Simulation summary

With r²SCAN+rVV10, we obtain for InGa₂Te₄ in I4̄2m an absorption cross section per unit volume of a small sphere in water from 400 to 700 nm of 7.3 μm²/μm³ and an absorption cross section per unit volume of a small sphere in water from 700 to 1350 nm of 8.9 μm²/μm³.